Compound & Symmetry & Case & Method & Result & observed \\
\hline
Ga4 Pt1 Ru2 & I4/mmm & - & PBEsol+DMFT & electronic heat capacity coefficient γ 9.233 mJ/(mol K²) & - \\
Ti2NbB4 & Immm & - & r2SCAN & energy above hull 36 meV/atom; cohesive energy 6.74 eV/atom; states at Fermi level 0.29 per eV per atom; unenhanced Sommerfeld coefficient 4.83 mJ/(mol K²); density 5.54 g/cm³ & - \\
CaRhIn6 & P4/mmm & - & r2SCAN & energy above hull 55 meV/atom; cohesive energy 3.10 eV/atom; states at Fermi level 0.31 per eV per atom; unenhanced Sommerfeld coefficient 5.76 mJ/(mol K²); density 6.92 g/cm³ & - \\
Ca1 O5 Si2 & P1̄ & - & r2SCAN & vibrational entropy (50 K) 2.4 J/(mol K); vibrational entropy (100 K) 16.8 J/(mol K); vibrational entropy (200 K) 60.0 J/(mol K); vibrational entropy (298 K) 103.2 J/(mol K); vibrational entropy (600 K) 209.6 J/(mol K); vibrational entropy (1000 K) 303.2 J/(mol K) & - \\
Ga2AlP2Sb & Cm & - & PBEsol & lowest optical phonon at the zone centre (negative if imaginary) 69.13 cm⁻¹; mean linear thermal expansion coefficient at 300 K 4.304 10⁻⁶/K; mean Grüneisen parameter at 300 K 0.574; heat capacity at constant pressure at 300 K 133.56 J/(mol K); entropy at 298.15 K 175.20 J/(mol K) & - \\
orthorhombic Ruddlesden–Popper La₄Ni₃O₁₀ & Cmce & - & r2SCAN+U & energy above hull 0.0 meV/atom; states at Fermi level 0.11 per eV per atom; unenhanced Sommerfeld coefficient 4.6 mJ/(mol K²); density 7.09 g/cm³ & La4Ni3O10 (Fmmm): density = 7.16 g/cm³ (powder, 298 K, from literature cell parameters, X-ray density) \\
Ag1 Ca1 Se3 Y1 & P2₁/m & - & r2SCAN+rVV10 & vibrational entropy (50 K) 31.2 J/(mol K); vibrational entropy (100 K) 90.6 J/(mol K); vibrational entropy (200 K) 178.2 J/(mol K); vibrational entropy (298 K) 234.6 J/(mol K); vibrational entropy (600 K) 337.2 J/(mol K); vibrational entropy (1000 K) 413.4 J/(mol K) & - \\
Sn1 Ti2 & I4/mmm & - & PBEsol+DMFT & electronic heat capacity coefficient γ 9.915 mJ/(mol K²) & - \\
Au2 Cu1 Pt1 & P4mm & - & r2SCAN & energy above hull 33 meV/atom; cohesive energy 4.16 eV/atom; states at Fermi level 0.34 per eV per atom; unenhanced Sommerfeld coefficient 3.20 mJ/(mol K²); density 17.56 g/cm³; formation energy with spin-orbit coupling -0.056 eV/atom & - \\
Bi1 Cu3 S4 & Pmn2₁ & - & r2SCAN & vibrational entropy (50 K) 45.6 J/(mol K); vibrational entropy (100 K) 108.8 J/(mol K); vibrational entropy (200 K) 211.2 J/(mol K); vibrational entropy (298 K) 282.4 J/(mol K); vibrational entropy (600 K) 416.8 J/(mol K); vibrational entropy (1000 K) 517.6 J/(mol K) & - \\
Fe3 Ga1 & Cmcm & - & PBEsol+DMFT & electronic heat capacity coefficient γ 85.92 mJ/(mol K²) & - \\
Y2Pd4P3 & I-4m2 & - & r2SCAN & energy above hull 12 meV/atom; cohesive energy 4.98 eV/atom; states at Fermi level 0.20 per eV per atom; unenhanced Sommerfeld coefficient 4.32 mJ/(mol K²); density 7.30 g/cm³ & - \\
Sr2GeN2 & Cmce & - & r2SCAN, quasi-harmonic to first order, at constant pressure, with the electrons' part, if any & heat capacity at constant pressure at 300 K by r2SCAN 110.0 J/(mol K) & - \\
C11b Cr2Al & I4/mmm & at 4 GPa & PBEsol+DMFT & electronic heat capacity coefficient γ 9.573 mJ/(mol K²) & - \\
ThSi2-type ErSi₂ & - & - & r2SCAN & energy above hull 96 meV/atom; states at Fermi level 0.37 per eV per atom; unenhanced Sommerfeld coefficient 2.61 mJ/(mol K²); density 6.62 g/cm³ & ErSi2 (P6/mmm): density = 7.31 g/cm³ (X-ray density) \\
Ti2GaAl & P4/mmm & - & r2SCAN & energy above hull 8 meV/atom; cohesive energy 4.44 eV/atom; states at Fermi level 0.69 per eV per atom; unenhanced Sommerfeld coefficient 6.52 mJ/(mol K²); density 5.09 g/cm³ & - \\
Pt5Ni & - & (010) film, about 12 Å thick, with Pd for the outermost Pt & PBEsol+DMFT & electronic heat capacity coefficient γ 31.860 mJ/(mol K²) & - \\
Ge2 Mn1 & I4/mcm & - & r2SCAN & energy above hull 172 meV/atom; cohesive energy 3.59 eV/atom; states at Fermi level 0.46 per eV per atom; unenhanced Sommerfeld coefficient 3.21 mJ/(mol K²); density 7.29 g/cm³ & - \\
SmRu2P2 & I4/mmm & - & r2SCAN & energy above hull 0.0 meV/atom; states at Fermi level 0.41 per eV per atom; unenhanced Sommerfeld coefficient 4.80 mJ/(mol K²); density 8.61 g/cm³ & - \\
La1 O2 Rb1 & R3̄m & - & r2SCAN & vibrational entropy (50 K) 15.6 J/(mol K); vibrational entropy (100 K) 44.4 J/(mol K); vibrational entropy (200 K) 92.4 J/(mol K); vibrational entropy (298 K) 127.2 J/(mol K); vibrational entropy (600 K) 193.2 J/(mol K); vibrational entropy (1000 K) 243.6 J/(mol K) & - \\
MgMn5Rh6 & Immm & - & r2SCAN & energy above hull 0.0 meV/atom; cohesive energy 4.65 eV/atom; states at Fermi level 0.66 per eV per atom; unenhanced Sommerfeld coefficient 18.6 mJ/(mol K²); density 9.02 g/cm³ & - \\
Ir1 Sc2 Zn16 & R3m & - & r2SCAN & energy above hull 42 meV/atom; cohesive energy 2.28 eV/atom; states at Fermi level 0.40 per eV per atom; unenhanced Sommerfeld coefficient 17.9 mJ/(mol K²); density 7.80 g/cm³; formation energy with spin-orbit coupling -0.238 eV/atom & - \\
Mo1 O6 Sc1 W1 & P3̄1c & - & r2SCAN+U & vibrational entropy (50 K) 7.2 J/(mol K); vibrational entropy (100 K) 32.4 J/(mol K); vibrational entropy (200 K) 95.4 J/(mol K); vibrational entropy (298 K) 154.8 J/(mol K); vibrational entropy (600 K) 287.1 J/(mol K); vibrational entropy (1000 K) 396.0 J/(mol K) & - \\
Mg1 Rh1 Sr1 & Pnma & - & r2SCAN & energy above hull 33 meV/atom; cohesive energy 3.29 eV/atom; states at Fermi level 0.44 per eV per atom; unenhanced Sommerfeld coefficient 3.09 mJ/(mol K²); density 5.10 g/cm³ & - \\
In1 Mg5 Sn2 & Immm & - & r2SCAN & energy above hull 159 meV/atom; cohesive energy 2.25 eV/atom; states at Fermi level 0.33 per eV per atom; unenhanced Sommerfeld coefficient 6.32 mJ/(mol K²); density 4.14 g/cm³; formation energy with spin-orbit coupling -0.070 eV/atom & - \\
Co4 Pd1 & Immm & - & PBEsol+DMFT & electronic heat capacity coefficient γ 122.05 mJ/(mol K²) & - \\
Ni3 Si4 & C2/m & - & r2SCAN & energy above hull 60 meV/atom; cohesive energy 5.02 eV/atom; states at Fermi level 0.32 per eV per atom; unenhanced Sommerfeld coefficient 5.32 mJ/(mol K²); density 5.48 g/cm³ & - \\
WMo3Fe8 & R3m & - & r2SCAN & energy above hull 148 meV/atom; cohesive energy 5.03 eV/atom; states at Fermi level 0.99 per eV per atom; unenhanced Sommerfeld coefficient 28.1 mJ/(mol K²); density 9.82 g/cm³; formation energy with spin-orbit coupling 0.149 eV/atom & - \\
Co1 La2 O5 & Pnma & - & r2SCAN+U & energy above hull 94 meV/atom; states at Fermi level 0.22 per eV per atom; unenhanced Sommerfeld coefficient 4.16 mJ/(mol K²); density 5.75 g/cm³ & - \\
Cr1 Mo3 Rh4 & I4/mmm & - & r2SCAN & energy above hull 52 meV/atom; cohesive energy 5.41 eV/atom; states at Fermi level 0.51 per eV per atom; unenhanced Sommerfeld coefficient 9.68 mJ/(mol K²); density 11 g/cm³ & - \\
Al2 Pd9 Sc1 & P4/mmm & - & r2SCAN & energy above hull 30 meV/atom; cohesive energy 4.70 eV/atom; states at Fermi level 0.68 per eV per atom; unenhanced Sommerfeld coefficient 19.1 mJ/(mol K²); density 9.81 g/cm³ & - \\
Pb-doped AgIn₂ (Pb on 3/16 In sites) & - & - & r2SCAN & volume change on forming from the elements -3.18 %; heat of formation -0.0223 eV/atom; energy above competing phases 0.0174 eV/atom & - \\